First-principles data

LDA (VWN) gives Cu3V in Pm-3m (on the lattice of VIr3) a DOS within ~0.2 eV of EF of 0.714 states/eV per atom, a mean carrier speed at the Fermi energy of 3.480 10⁵ m/s, a spin polarization around the Fermi energy of -4.37 % and a maximum site-projected spin moment of 2.043 Bohr magnetons.
r2SCAN+D3(BJ) gives Zr3S2Se4 in P-3m1 (+2% biaxial strain in the (0001) plane) a lowest optical phonon frequency at Γ (imaginary shown as negative) of 20.79 1/cm.
r2SCAN meta-GGA predicts that Au8Ga in I4/mmm has a Drude plasma frequency of 7.00 eV, a root-mean-square Fermi velocity of 10.3 ×10⁵ m/s, a resistivity–mean free path product (ρλ) of 10.8 ×10⁻¹⁶ Ω m², an ωp,min of 6.83 eV, a maximum plasma frequency of 7.32 eV and a ρλ along the most favorable axis of 9.78 ×10⁻¹⁶ Ω m².
r2SCAN+rVV10 predicts that non-crystalline In27.3Ge10.6O62.1 (remark: a learned potential made the glass) has a mass density (ρ) of 6.273 g/cm^3, an E of 98.473 GPa, a cation coordination number (mean) of 5.356, a bond length (mean) of 2.072 angstrom and a formation energy per atom of -1.784 eV atom⁻¹.